{"compound": "MoBr3", "space_group": "Pmmn", "method": "r2SCAN+U+rVV10", "spin moment of molybdenum [μB]": 2.25}